First-principles data

| Compound | Space group | Functional | Mean distance from the K site to its 8 nearest neighbours [Å] |
|---|---|---|---|
| CdKClBr₂ | P2₁/m | r2SCAN | 3.399 |